DFT (r2SCAN) predicts that MgIn₂Ga₄ (#65) has an average Bader volume per Mg atom of 6.5 Å^3, an average Bader volume per In atom of 25.0 Å^3 and an average Bader volume per Ga atom of 21.7 Å^3. DFT (r2SCAN) gives Li4Ba2GeSi (Pmm2) an average Bader volume per Li atom of 4.2 Å^3, an average Bader volume per Ba atom of 33.6 Å^3, an average Bader volume per Ge atom of 57.6 Å^3 and an average Bader volume per Si atom of 57.7 Å^3. DFT (r2SCAN) predicts that CaCuIn3 (I4mm) has an average Bader volume per Ca atom of 15.9 Å^3, an average Bader volume per Cu atom of 20.1 Å^3 and an average Bader volume per In atom of 27.4 Å^3. r2SCAN+rVV10 predicts that C₁₀H₁₃N₃O₇ (#4) has an average Bader volume per C atom of 9.4 Å^3, an average Bader volume per H atom of 5.3 Å^3, an average Bader volume per O atom of 16.4 Å^3 and an average Bader volume per N atom of 8.4 Å^3. DFT (r2SCAN) predicts that ZnTi5N6 (C2/m) has an average Bader volume per Zn atom of 8.0 Å^3, an average Bader volume per Ti atom of 7.7 Å^3 and an average Bader volume per N atom of 11.4 Å^3. DFT (r2SCAN) gives Ca₂RhPtZn (#44) an average Bader volume per Ca atom of 13.8 Å^3, an average Bader volume per Rh atom of 26.7 Å^3, an average Bader volume per Pt atom of 29.5 Å^3 and an average Bader volume per Zn atom of 18.4 Å^3. DFT (r2SCAN) gives Pd5Bi2Sb2 (C2/m) an average Bader volume per Pd atom of 18.5 Å^3, an average Bader volume per Bi atom of 23.3 Å^3 and an average Bader volume per Sb atom of 19.8 Å^3. r2SCAN+rVV10 gives C₁₇H₁₈N₂O₂ (#2) an average Bader volume per C atom of 9.6 Å^3, an average Bader volume per H atom of 6.6 Å^3, an average Bader volume per O atom of 17.4 Å^3 and an average Bader volume per N atom of 10.7 Å^3. DFT (r2SCAN) gives K₃LiCd₂F₉ (#164) an average Bader volume per K atom of 19.4 Å^3, an average Bader volume per Li atom of 2.9 Å^3, an average Bader volume per Cd atom of 12.7 Å^3 and an average Bader volume per F atom of 15.2 Å^3. r2SCAN+U gives Ti5O9 (P-1) an average Bader volume per Ti atom of 7.4 Å^3 and an average Bader volume per O atom of 12.5 Å^3. DFT (r2SCAN) predicts that Y₅Cu₄Al (#123) has an average Bader volume per Y atom of 16.9 Å^3, an average Bader volume per Cu atom of 25.0 Å^3 and an average Bader volume per Al atom of 29.0 Å^3. DFT (r2SCAN) predicts that Sc₂HfGaC (#123) has an average Bader volume per Sc atom of 11.4 Å^3, an average Bader volume per Hf atom of 16.9 Å^3, an average Bader volume per Ga atom of 32.2 Å^3 and an average Bader volume per C atom of 15.8 Å^3. DFT (r2SCAN) gives Ag₂F₃ (#167) an average Bader volume per Ag atom of 16.8 Å^3 and an average Bader volume per F atom of 14.1 Å^3. DFT (r2SCAN) predicts that La₄Sn₂P (#12) has an average Bader volume per La atom of 27.6 Å^3, an average Bader volume per Sn atom of 40.7 Å^3 and an average Bader volume per P atom of 31.7 Å^3. DFT (r2SCAN) predicts that SrRhZnGe2 (I-4m2) has an average Bader volume per Sr atom of 18.1 Å^3, an average Bader volume per Rh atom of 21.4 Å^3, an average Bader volume per Zn atom of 14.9 Å^3 and an average Bader volume per Ge atom of 21.3 Å^3. r2SCAN+rVV10 predicts that CsTl2AcBr6 (R3) has an average Bader volume per Cs atom of 39.5 Å^3, an average Bader volume per Tl atom of 33.8 Å^3, an average Bader volume per Ac atom of 26.3 Å^3 and an average Bader volume per Br atom of 43.9 Å^3. r2SCAN+U gives CsNpWO₆ (#74) an average Bader volume per Cs atom of 39.7 Å^3, an average Bader volume per Np atom of 15.1 Å^3, an average Bader volume per W atom of 8.5 Å^3 and an average Bader volume per O atom of 15.6 Å^3. r2SCAN+U predicts that NaV6O11 (Cmc21) has an average Bader volume per Na atom of 9.2 Å^3, an average Bader volume per V atom of 7.5 Å^3 and an average Bader volume per O atom of 12.2 Å^3. r2SCAN+rVV10 predicts that C₁₁H₁₁N₃O₂S (#2) has an average Bader volume per C atom of 10.0 Å^3, an average Bader volume per H atom of 6.1 Å^3, an average Bader volume per O atom of 18.5 Å^3, an average Bader volume per N atom of 14.8 Å^3 and an average Bader volume per S atom of 5.6 Å^3. r2SCAN+rVV10 gives Sr₈As₅I (#82) an average Bader volume per Sr atom of 20.7 Å^3, an average Bader volume per As atom of 44.1 Å^3 and an average Bader volume per I atom of 45.3 Å^3. DFT (r2SCAN) predicts that NiRhPt₂ (#123) has an average Bader volume per Ni atom of 9.9 Å^3, an average Bader volume per Rh atom of 13.6 Å^3 and an average Bader volume per Pt atom of 16.1 Å^3. r2SCAN+rVV10 predicts that Rb₂PbZn₂Se₄ (#12) has an average Bader volume per Rb atom of 28.8 Å^3, an average Bader volume per Pb atom of 24.9 Å^3, an average Bader volume per Zn atom of 14.5 Å^3 and an average Bader volume per Se atom of 36.0 Å^3. DFT (r2SCAN) predicts that Sr₂AuGa₅ (#63) has an average Bader volume per Sr atom of 18.9 Å^3, an average Bader volume per Au atom of 32.3 Å^3 and an average Bader volume per Ga atom of 21.5 Å^3. DFT (r2SCAN) gives HfTiCSe (R3m) an average Bader volume per Hf atom of 12.2 Å^3, an average Bader volume per Ti atom of 10.0 Å^3, an average Bader volume per C atom of 14.4 Å^3 and an average Bader volume per Se atom of 22.3 Å^3. DFT (r2SCAN) gives Y₃Cu₂Ga₉ (#71) an average Bader volume per Y atom of 16.0 Å^3, an average Bader volume per Cu atom of 15.5 Å^3 and an average Bader volume per Ga atom of 18.9 Å^3. r2SCAN+U+rVV10 gives MnSn₂O₂Br₂ (#12) an average Bader volume per Mn atom of 11.0 Å^3, an average Bader volume per Sn atom of 23.6 Å^3, an average Bader volume per O atom of 13.5 Å^3 and an average Bader volume per Br atom of 32.2 Å^3. r2SCAN+U predicts that Ba₂AgCo₃F₁₂ (#12) has an average Bader volume per Ag atom of 18.1 Å^3, an average Bader volume per Ba atom of 25.2 Å^3, an average Bader volume per Co atom of 8.6 Å^3 and an average Bader volume per F atom of 13.2 Å^3. DFT (r2SCAN) gives La2MnRu2 (Immm) an average Bader volume per La atom of 22.2 Å^3, an average Bader volume per Mn atom of 16.3 Å^3 and an average Bader volume per Ru atom of 24.1 Å^3. r2SCAN+rVV10 gives Hg₃BeSe₄ (#121) an average Bader volume per Hg atom of 26.2 Å^3, an average Bader volume per Be atom of 2.4 Å^3 and an average Bader volume per Se atom of 30.4 Å^3. DFT (r2SCAN) gives Y₅Ni₂Al₃ (#63) an average Bader volume per Y atom of 19.6 Å^3, an average Bader volume per Ni atom of 25.4 Å^3 and an average Bader volume per Al atom of 26.5 Å^3. DFT (r2SCAN) gives YRhCu₄ (#216) an average Bader volume per Y atom of 13.4 Å^3, an average Bader volume per Rh atom of 19.8 Å^3 and an average Bader volume per Cu atom of 12.9 Å^3. DFT (r2SCAN) gives Sm₄MgRh (#216) an average Bader volume per Sm atom of 27.1 Å^3, an average Bader volume per Mg atom of 28.6 Å^3 and an average Bader volume per Rh atom of 31.4 Å^3.